Calculated properties

| Compound | Symmetry | Theory | Remark | Result |
|---|---|---|---|---|
| AlGeSe | R-3m | HSE06 + spin-orbit coupling | - | intrinsic thermopower at 600 K 182 μV/K; intrinsic thermopower at 900 K 42 μV/K |
| NiSi64 | P-43m | r2SCAN + spin-orbit coupling | The undoped crystal's own electrons and holes change the coefficient by 10 μV/K or more up to 10¹⁸ per cm³ at 600 K and up to 10¹⁹ at 900 K, and the second set's often at heavier doping and lower temperature too. Those values, of which some even have their sign reversed, hang on the gap, and on giving electrons and holes the same relaxation time. HSE06 gives these bands a gap of 0.98 eV | intrinsic thermopower at room temperature 1 μV/K; intrinsic thermopower at 600 K -20 μV/K; intrinsic thermopower at 900 K -66 μV/K |
| Ca2AgTaO6 | P21/m | r2SCAN + spin-orbit coupling | The undoped crystal's own electrons and holes change the coefficient by 10 μV/K or more up to 10¹⁸ per cm³ at 600 K and up to 10¹⁹ at 900 K, and the second set's often at heavier doping and lower temperature too. Those values, of which some even have their sign reversed, hang on the gap, and on giving electrons and holes the same relaxation time. r2SCAN usually makes a gap too narrow. HSE06 gives these bands a gap of 1.67 eV | S (undoped, highest-σ direction, 600 K) 750 μV/K; S (undoped, highest-σ direction, 900 K) -575 μV/K; intrinsic thermopower along the second most conductive direction at 600 K -786 μV/K; intrinsic thermopower along the second most conductive direction at 900 K 552 μV/K; thermoelectric power of the undoped crystal along its least conducting principal axis at 600 K -374 μV/K; thermoelectric power of the undoped crystal along its least conducting principal axis at 900 K -262 μV/K |
| Pt5GaP | P4/mmm | r2SCAN + spin-orbit coupling | The undoped crystal's own electrons and holes change the coefficient by 10 μV/K or more up to 10²⁰ per cm³ at 300 K, up to 10²¹ at 600 K and up to 10²¹ at 900 K, and the second set's often at heavier doping and lower temperature too. Those values, of which some even have their sign reversed, hang on the overlap, and on giving electrons and holes the same relaxation time. r2SCAN can close a real gap. HSE06 gives these bands no gap | intrinsic thermopower at room temperature 0 μV/K; intrinsic thermopower at 600 K 0 μV/K; intrinsic thermopower at 900 K -3 μV/K |
| alpha-yttrium sulfide fluoride | P4/nmm | r2SCAN + spin-orbit coupling | - | intrinsic thermopower at 900 K -521 μV/K |
| CaAu2O4 | I41/a | r2SCAN + spin-orbit coupling | - | undoped thermopower at 900 K with ∇T along a -574 μV/K; intrinsic Seebeck coefficient along the c axis at 900 K -194 μV/K |
| Ba2SrGa2As4 | C2/m | HSE06 + spin-orbit coupling | - | S (undoped, highest-σ direction, 300 K) -755 μV/K; S (undoped, highest-σ direction, 600 K) -427 μV/K; S (undoped, highest-σ direction, 900 K) -305 μV/K; intrinsic thermopower along the second most conductive direction at room temperature 478 μV/K; intrinsic thermopower along the second most conductive direction at 600 K 368 μV/K; intrinsic thermopower along the second most conductive direction at 900 K 319 μV/K |
| Ba2PCl | R-3m | r2SCAN + spin-orbit coupling | The undoped crystal's own electrons and holes change the coefficient by 10 μV/K or more up to 10¹⁸ per cm³ at 900 K, and the second set's often at heavier doping and lower temperature too. Those values hang on the gap, and on giving electrons and holes the same relaxation time. r2SCAN usually makes a gap too narrow. HSE06 gives these bands a gap of 1.81 eV | intrinsic thermopower at 900 K -736 μV/K |
| BaSb3 | C2/m | r2SCAN + spin-orbit coupling | The undoped crystal's own electrons and holes change the coefficient by 10 μV/K or more up to 10²⁰ per cm³ at 300 K, up to 10²⁰ at 600 K and up to 10²¹ at 900 K, and the second set's often at heavier doping and lower temperature too. Those values, of which some even have their sign reversed, hang on the overlap, and on giving electrons and holes the same relaxation time. r2SCAN can close a real gap. HSE06 gives these bands no gap | intrinsic thermopower at room temperature 2 μV/K; intrinsic thermopower at 600 K -3 μV/K; intrinsic thermopower at 900 K -12 μV/K |
| Cu2CdSnTe3S | Cm | HSE06 + spin-orbit coupling | - | intrinsic thermopower at room temperature -441 μV/K; intrinsic thermopower at 600 K -257 μV/K; intrinsic thermopower at 900 K -172 μV/K |
| Ag2GeP2 | I-42d | r2SCAN + spin-orbit coupling | The undoped crystal's own electrons and holes change the coefficient by 10 μV/K or more up to 10¹⁹ per cm³ at 300 K, up to 10¹⁹ at 600 K and up to 10²⁰ at 900 K, and the second set's often at heavier doping and lower temperature too. Those values, of which some even have their sign reversed, hang on the overlap, and on giving electrons and holes the same relaxation time. r2SCAN can close a real gap. HSE06 gives these bands a gap of 0.19 eV | intrinsic thermopower at room temperature -2 μV/K; intrinsic thermopower at 600 K -8 μV/K; intrinsic thermopower at 900 K -15 μV/K |
| RhSn | P213 | r2SCAN + spin-orbit coupling | The undoped crystal's own electrons and holes change the coefficient by 10 μV/K or more up to 10²¹ per cm³ at 300 K, up to 10²¹ at 600 K and up to 10²¹ at 900 K, and the second set's often at heavier doping and lower temperature too. Those values hang on the overlap, and on giving electrons and holes the same relaxation time. HSE06 gives these bands no gap | intrinsic thermopower at room temperature 31 μV/K; intrinsic thermopower at 600 K 39 μV/K; intrinsic thermopower at 900 K 30 μV/K |
| orthorhombic AIS | - | r2SCAN + spin-orbit coupling | The undoped crystal's own electrons and holes change the coefficient by 10 μV/K or more up to 10¹⁸ per cm³ at 900 K, and the second set's often at heavier doping and lower temperature too. Those values hang on the gap, and on giving electrons and holes the same relaxation time. r2SCAN usually makes a gap too narrow. HSE06 gives these bands a gap of 1.61 eV | intrinsic thermopower at 600 K -661 μV/K; intrinsic thermopower at 900 K -451 μV/K |
| sodium silicide | C2/c | HSE06 + spin-orbit coupling | - | intrinsic thermopower at 900 K -318 μV/K |
| HgCd5O6 | C2/m | r2SCAN + spin-orbit coupling | The undoped crystal's own electrons and holes change the coefficient by 10 μV/K or more up to 10²¹ per cm³ at 300 K, up to 10²¹ at 600 K and up to 10²¹ at 900 K, and the second set's often at heavier doping and lower temperature too. Those values hang on the overlap, and on giving electrons and holes the same relaxation time. r2SCAN can close a real gap | S (undoped, highest-σ direction, 300 K) 35 μV/K; S (undoped, highest-σ direction, 600 K) 26 μV/K; S (undoped, highest-σ direction, 900 K) 16 μV/K; intrinsic thermopower along the second most conductive direction at room temperature -9 μV/K; intrinsic thermopower along the second most conductive direction at 600 K -20 μV/K; intrinsic thermopower along the second most conductive direction at 900 K 5 μV/K |
| Sb2Te5 | C2/m | HSE06 + spin-orbit coupling | - | S (undoped, highest-σ direction, 300 K) -323 μV/K; S (undoped, highest-σ direction, 600 K) -194 μV/K; S (undoped, highest-σ direction, 900 K) -136 μV/K; intrinsic thermopower along the second most conductive direction at 600 K -96 μV/K; intrinsic thermopower along the second most conductive direction at 900 K -79 μV/K |
| ZnCo2Se4 | Fd-3m | r2SCAN + spin-orbit coupling | The undoped crystal's own electrons and holes change the coefficient by 10 μV/K or more up to 10¹⁸ per cm³ at 300 K, up to 10²⁰ at 600 K and up to 10²⁰ at 900 K, and the second set's often at heavier doping and lower temperature too. Those values, of which some even have their sign reversed, hang on the gap, and on giving electrons and holes the same relaxation time. r2SCAN usually makes a gap too narrow. HSE06 gives these bands a gap of 0.91 eV | intrinsic thermopower at room temperature -272 μV/K; intrinsic thermopower at 600 K -159 μV/K; intrinsic thermopower at 900 K -124 μV/K |
| AgMgGaSe3 | Cm | r2SCAN + spin-orbit coupling | The undoped crystal's own electrons and holes change the coefficient by 10 μV/K or more up to 10¹⁹ per cm³ at 900 K, and the second set's often at heavier doping and lower temperature too. Those values hang on the gap, and on giving electrons and holes the same relaxation time. r2SCAN usually makes a gap too narrow. HSE06 gives these bands a gap of 1.30 eV | S (undoped, highest-σ direction, 600 K) -209 μV/K; S (undoped, highest-σ direction, 900 K) -133 μV/K; intrinsic thermopower along the second most conductive direction at 600 K -599 μV/K; intrinsic thermopower along the second most conductive direction at 900 K -424 μV/K; thermoelectric power of the undoped crystal along its least conducting principal axis at 600 K -655 μV/K; thermoelectric power of the undoped crystal along its least conducting principal axis at 900 K -454 μV/K |
| titanium trisulfide | P21/m | HSE06 + spin-orbit coupling | - | S (undoped, highest-σ direction, 600 K) -385 μV/K; S (undoped, highest-σ direction, 900 K) -202 μV/K; intrinsic thermopower along the second most conductive direction at 600 K 693 μV/K; intrinsic thermopower along the second most conductive direction at 900 K 478 μV/K; thermoelectric power of the undoped crystal along its least conducting principal axis at 600 K -781 μV/K; thermoelectric power of the undoped crystal along its least conducting principal axis at 900 K -470 μV/K |
| Zn3Te2Se | Cc | r2SCAN + spin-orbit coupling | - | intrinsic thermopower at 900 K -561 μV/K |
| La2N2S | C2/c | HSE06 + spin-orbit coupling | - | intrinsic thermopower at 600 K -66 μV/K; intrinsic thermopower at 900 K -10 μV/K |
| Cd2SnSiAs4 | I-4 | HSE06 + spin-orbit coupling | - | undoped thermopower at 600 K with ∇T along a -561 μV/K; undoped thermopower at 900 K with ∇T along a -366 μV/K; intrinsic Seebeck coefficient along the c axis at 600 K -518 μV/K; intrinsic Seebeck coefficient along the c axis at 900 K -332 μV/K |
| HgCd4S5 | R3m | HSE06 + spin-orbit coupling | - | intrinsic thermopower at 900 K -634 μV/K |
| Cu3AsS4 | I-42m | r2SCAN + spin-orbit coupling | The undoped crystal's own electrons and holes change the coefficient by 10 μV/K or more up to 10²⁰ per cm³ at 300 K, up to 10²⁰ at 600 K and up to 10²¹ at 900 K, and the second set's often at heavier doping and lower temperature too. Those values hang on the overlap, and on giving electrons and holes the same relaxation time. r2SCAN can close a real gap. HSE06 gives these bands a gap of 0.72 eV | undoped thermopower at room temperature with ∇T along a 1 μV/K; undoped thermopower at 600 K with ∇T along a 12 μV/K; undoped thermopower at 900 K with ∇T along a 17 μV/K; intrinsic Seebeck coefficient along the c axis at room temperature 59 μV/K; intrinsic Seebeck coefficient along the c axis at 600 K 96 μV/K; intrinsic Seebeck coefficient along the c axis at 900 K 126 μV/K |